TM predicts that Ba$_2$P (space group I4/mmm, no. 139) (remark: doubtful) has a density of states within about 0.4 eV of the Fermi energy of 0.575 states/eV per atom.
rev-vdW-DF2 gives Rh3PtAl4 (space group P4/mmm) a density of states within about 0.4 eV of the Fermi energy of 0.319 states/eV per atom.
PBEsol predicts that Co$_{\mathrm{i}}^{×}$ in HfCoNiSi$_3$ (space group R3m, no. 160) (supercell of 24 atoms) has a density of states within about 0.4 eV of the Fermi energy of 0.397 states/eV per atom.
SG4 predicts that a neutral Ag vacancy in ScAg2In (space group Fm-3m) (64-atom cell) (remark: doubtful) has a density of states within about 0.4 eV of the Fermi energy of 0.466 states/eV per atom.